We ran r2SCAN meta-GGA on Y3Cu3Ga8 (Immm, no. 71) and found that its states at the Fermi level per eV per atom of its element (Y 4d) is 0.62, its states at the Fermi level per eV per atom of its element (Cu 3d) is 0.12, its states at the Fermi level per eV per atom of its element (Ga 4s) is 0.037 and its states at the Fermi level per eV per atom of its element (Ga 4p) is 0.15.
When Y3IrPtAl2Sn2 (Amm2, no. 38) is calculated with r2SCAN meta-GGA, the states at the Fermi level per eV per atom of its element (Y 4d) is 0.49, the states at the Fermi level per eV per atom of its element (Ir 5d) is 0.26, the states at the Fermi level per eV per atom of its element (Pt 5d) is 0.23, the states at the Fermi level per eV per atom of its element (Al 3p) is 0.23, the states at the Fermi level per eV per atom of its element (Sn 5s) is 0.017 and the states at the Fermi level per eV per atom of its element (Sn 5p) is 0.23.